Calculations on Fe6Sn3SiGe2 (space group P3m1) with LAK (remark: doubtful: it includes the strain energy of another functional's geometry) yield a mixing energy relative to Fe2SnGe and Fe2SnSi in the P-6m2 structure of -4.808 meV per atom.